First-principles data

As measured, Yb4As3 (I-43d) has a density of 8.977 g/cm³ (anti-Th3P4 type, powder, X-ray density, Guinier X-ray diffraction). As measured, Yb4As3 (trigonally distorted anti-Th3P4 type, R3c) has a Sommerfeld coefficient of 200.2 mJ/(mol K²) (approximate value, charge-ordered low-temperature phase). When cubic Yb₄As₃ is calculated with r²SCAN+rVV10, the energy above hull is 0.0 meV/atom, the cohesive energy is 4.13 eV/atom, the states at Fermi level is 2.07 per eV per atom, the unenhanced Sommerfeld coefficient is 34.23 mJ/(mol K²), the density is 9.26 g/cm³ and the formation energy with spin-orbit coupling is -1.549 eV/atom.
We ran r2SCAN on tetragonal U-Co-In compound U₂Co₂In (space group P4/mbm, no. 127) and found that its energy above hull is 97 meV/atom, its cohesive energy is 4.63 eV/atom, its states at Fermi level is 1.20 per eV per atom, its unenhanced Sommerfeld coefficient is 14.15 mJ/(mol K²), its density is 12.56 g/cm³ and its formation energy with spin-orbit coupling is -0.127 eV/atom.
We ran r2SCAN on orthorhombic Ag-Au-Bi compound Ag₁₄AuBi (space group Amm2, no. 38) and found that its energy above hull is 45 meV/atom, its cohesive energy is 2.84 eV/atom, its states at Fermi level is 0.28 per eV per atom, its unenhanced Sommerfeld coefficient is 10.7 mJ/(mol K²), its density is 10.98 g/cm³ and its formation energy with spin-orbit coupling is 0.036 eV/atom.
When orthorhombic TeSe₂ (space group Cmmm, no. 65) is calculated with r²SCAN+rVV10, the energy above hull is 97 meV/atom, the cohesive energy is 2.55 eV/atom, the states at Fermi level is 0.16 per eV per atom, the unenhanced Sommerfeld coefficient is 1.14 mJ/(mol K²), the density is 5.12 g/cm³ and the formation energy with spin-orbit coupling is 0.083 eV/atom.
We ran r2SCAN on cubic neodymium ruthenium phosphide NdRu₄P₁₂ (space group Im3̄, no. 204) and found that its energy above hull is 16 meV/atom, its states at Fermi level is 0.25 per eV per atom, its unenhanced Sommerfeld coefficient is 10.0 mJ/(mol K²) and its density is 5.81 g/cm³.
We ran r2SCAN on hexagonal titanium palladium germanide Ti₆PdGe₂ (space group P6̄2m, no. 189) and found that its energy above hull is 69 meV/atom, its cohesive energy is 4.97 eV/atom, its states at Fermi level is 0.55 per eV per atom, its unenhanced Sommerfeld coefficient is 11.70 mJ/(mol K²) and its density is 6.04 g/cm³.
When monoclinic yttrium telluride Y₅Te₈ (space group C2/m, no. 12) is calculated with r²SCAN+rVV10, the energy above hull is 82 meV/atom, the cohesive energy is 4.75 eV/atom, the states at Fermi level is 0.41 per eV per atom, the unenhanced Sommerfeld coefficient is 12.5 mJ/(mol K²), the density is 5.26 g/cm³ and the formation energy with spin-orbit coupling is -1.542 eV/atom.
When monoclinic Ba₆AsS₃Cl₂ (space group C2/m, no. 12) is calculated with r²SCAN+rVV10, the energy above hull is 0.0 meV/atom, the cohesive energy is 4.65 eV/atom, the states at Fermi level is 0.23 per eV per atom, the unenhanced Sommerfeld coefficient is 6.6 mJ/(mol K²) and the density is 4.44 g/cm³.
We ran r2SCAN on tetragonal Pd-Pt-Cu compound Pd₃PtCu₁₂ (space group P4/mmm, no. 123) and found that its energy above hull is 3 meV/atom, its cohesive energy is 4.16 eV/atom, its states at Fermi level is 0.39 per eV per atom, its unenhanced Sommerfeld coefficient is 14.7 mJ/(mol K²), its density is 10.68 g/cm³ and its formation energy with spin-orbit coupling is -0.110 eV/atom.
We ran r²SCAN+rVV10 on monoclinic SrTeSe₂ (space group Pm, no. 6) and found that its energy above hull is 94 meV/atom, its cohesive energy is 3.59 eV/atom, its states at Fermi level is 0.19 per eV per atom, its unenhanced Sommerfeld coefficient is 1.84 mJ/(mol K²), its density is 5.29 g/cm³ and its formation energy with spin-orbit coupling is -1.123 eV/atom.
We ran r²SCAN+U on cubic calcium manganese oxide CaMn₇O₁₂ (space group Im3̄, no. 204) and found that its energy above hull is 0.0 meV/atom, its states at Fermi level is 0.12 per eV per atom, its unenhanced Sommerfeld coefficient is 5.8 mJ/(mol K²) and its density is 5.08 g/cm³.
When monoclinic Zr-Pt-Ga compound Zr₂Pt₂Ga (space group C2/c, no. 15) is calculated with r2SCAN, the energy above hull is 112 meV/atom, the cohesive energy is 6.13 eV/atom, the states at Fermi level is 0.85 per eV per atom, the unenhanced Sommerfeld coefficient is 9.95 mJ/(mol K²), the density is 11.88 g/cm³ and the formation energy with spin-orbit coupling is -1.010 eV/atom.
We ran r2SCAN on Nb5Ru6Pt (space group Immm) and found that its energy above hull is 57 meV/atom, its cohesive energy is 6.61 eV/atom, its states at Fermi level is 0.67 per eV per atom, its unenhanced Sommerfeld coefficient is 19.1 mJ/(mol K²), its density is 11.24 g/cm³ and its formation energy with spin-orbit coupling is -0.311 eV/atom.
We ran r2SCAN on tetragonal Mg-Pd-In compound Mg₂Pd₂In (space group P4/mbm, no. 127) and found that its energy above hull is 34 meV/atom, its cohesive energy is 3.39 eV/atom, its states at Fermi level is 0.38 per eV per atom, its unenhanced Sommerfeld coefficient is 4.50 mJ/(mol K²) and its density is 7.00 g/cm³.
We ran r2SCAN on ScPd6Cu5 (space group Cmmm) and found that its energy above hull is 15 meV/atom, its cohesive energy is 4.36 eV/atom, its states at Fermi level is 0.24 per eV per atom, its unenhanced Sommerfeld coefficient is 6.8 mJ/(mol K²) and its density is 10.04 g/cm³.
We ran r²SCAN+rVV10 on trigonal MnSbTe (space group P3m1, no. 156) and found that its energy above hull is 198 meV/atom, its cohesive energy is 3.10 eV/atom, its states at Fermi level is 0.42 per eV per atom, its unenhanced Sommerfeld coefficient is 3.00 mJ/(mol K²), its density is 6.72 g/cm³ and its formation energy with spin-orbit coupling is -0.182 eV/atom.
We ran r²SCAN+rVV10 on orthorhombic yttrium telluride YTe₅ (space group Cmcm, no. 63) and found that its energy above hull is 102 meV/atom, its cohesive energy is 3.43 eV/atom, its states at Fermi level is 0.28 per eV per atom, its unenhanced Sommerfeld coefficient is 3.90 mJ/(mol K²), its density is 5.60 g/cm³ and its formation energy with spin-orbit coupling is -0.619 eV/atom.
We ran r2SCAN on Y4TiCo5 (space group P4/mmm) and found that its energy above hull is 71 meV/atom, its cohesive energy is 4.58 eV/atom, its states at Fermi level is 0.47 per eV per atom, its unenhanced Sommerfeld coefficient is 11.2 mJ/(mol K²) and its density is 6.42 g/cm³.
When Li6Pt2Cu (space group R-3m) is calculated with r2SCAN, the energy above hull is 0.0 meV/atom, the cohesive energy is 3.14 eV/atom, the states at Fermi level is 0.26 per eV per atom, the unenhanced Sommerfeld coefficient is 5.49 mJ/(mol K²), the density is 6.88 g/cm³ and the formation energy with spin-orbit coupling is -0.375 eV/atom.
We ran r2SCAN on BaCrCuAs2 (space group I-4m2) and found that its energy above hull is 0.0 meV/atom, its cohesive energy is 3.75 eV/atom, its states at Fermi level is 0.39 per eV per atom, its unenhanced Sommerfeld coefficient is 4.55 mJ/(mol K²) and its density is 6.06 g/cm³.
When monoclinic Cu-Au-Zn compound Cu₂Au₅Zn₂ (space group C2/m, no. 12) is calculated with r2SCAN, the energy above hull is 25 meV/atom, the cohesive energy is 3.21 eV/atom, the states at Fermi level is 0.28 per eV per atom, the unenhanced Sommerfeld coefficient is 5.94 mJ/(mol K²), the density is 14.43 g/cm³ and the formation energy with spin-orbit coupling is -0.122 eV/atom.
When orthorhombic Zr-Ni-Al compound ZrNiAl (space group Pnma, no. 62) is calculated with r2SCAN, the energy above hull is 48 meV/atom, the cohesive energy is 5.27 eV/atom, the states at Fermi level is 0.66 per eV per atom, the unenhanced Sommerfeld coefficient is 4.62 mJ/(mol K²) and the density is 6.15 g/cm³.
When Zr4MnRh3 (space group P4/mmm) is calculated with r2SCAN, the energy above hull is 64 meV/atom, the cohesive energy is 5.91 eV/atom, the states at Fermi level is 0.72 per eV per atom, the unenhanced Sommerfeld coefficient is 13.52 mJ/(mol K²) and the density is 8.45 g/cm³.
When Pd2PtAl3 (space group P4/mmm) is calculated with r2SCAN, the energy above hull is 71 meV/atom, the cohesive energy is 5.04 eV/atom, the states at Fermi level is 0.30 per eV per atom, the unenhanced Sommerfeld coefficient is 4.20 mJ/(mol K²), the density is 9.47 g/cm³ and the formation energy with spin-orbit coupling is -0.914 eV/atom.
When LaPtAgSn2 (space group P4/nmm) is calculated with r2SCAN, the energy above hull is 0.0 meV/atom, the cohesive energy is 4.58 eV/atom, the states at Fermi level is 0.35 per eV per atom, the unenhanced Sommerfeld coefficient is 4.15 mJ/(mol K²), the density is 9.58 g/cm³ and the formation energy with spin-orbit coupling is -0.769 eV/atom.
When Ce5Ge3C (space group Pm) is calculated with r2SCAN, the energy above hull is 38 meV/atom, the cohesive energy is 5.07 eV/atom, the states at Fermi level is 1.07 per eV per atom, the unenhanced Sommerfeld coefficient is 22.68 mJ/(mol K²) and the density is 7.14 g/cm³.
When PtAg4 (space group R-3m) is calculated with r2SCAN, the energy above hull is 7 meV/atom, the cohesive energy is 3.46 eV/atom, the states at Fermi level is 0.31 per eV per atom, the unenhanced Sommerfeld coefficient is 3.65 mJ/(mol K²), the density is 12.49 g/cm³ and the formation energy with spin-orbit coupling is -0.024 eV/atom.
When HfTi2Sn (space group Cmcm) is calculated with r2SCAN, the energy above hull is 11 meV/atom, the cohesive energy is 5.07 eV/atom, the states at Fermi level is 0.51 per eV per atom, the unenhanced Sommerfeld coefficient is 4.84 mJ/(mol K²), the density is 8.26 g/cm³ and the formation energy with spin-orbit coupling is -0.325 eV/atom.
We ran r2SCAN on rhombohedral magnesium nickel phosphide MgNi₄P₂ (space group R3̄m, no. 166) and found that its energy above hull is 103 meV/atom, its cohesive energy is 4.34 eV/atom, its states at Fermi level is 0.54 per eV per atom, its unenhanced Sommerfeld coefficient is 8.89 mJ/(mol K²) and its density is 6.09 g/cm³.
When monoclinic barium platinum tin arsenide BaPt₂SnAs (space group P2₁/m, no. 11) is calculated with r2SCAN, the energy above hull is 53 meV/atom, the cohesive energy is 4.79 eV/atom, the states at Fermi level is 0.39 per eV per atom, the unenhanced Sommerfeld coefficient is 4.65 mJ/(mol K²), the density is 10.48 g/cm³ and the formation energy with spin-orbit coupling is -0.857 eV/atom.
We ran r2SCAN on tetragonal copper germanide Cu₈Ge (space group I4/mmm, no. 139) and found that its energy above hull is 10 meV/atom, its cohesive energy is 3.88 eV/atom, its states at Fermi level is 0.28 per eV per atom, its unenhanced Sommerfeld coefficient is 6.03 mJ/(mol K²) and its density is 9.06 g/cm³.
We ran r2SCAN on Sc2PTe (space group P63/mmc) and found that its energy above hull is 0.0 meV/atom, its cohesive energy is 5.04 eV/atom, its states at Fermi level is 0.50 per eV per atom, its unenhanced Sommerfeld coefficient is 4.72 mJ/(mol K²), its density is 4.73 g/cm³ and its formation energy with spin-orbit coupling is -1.611 eV/atom.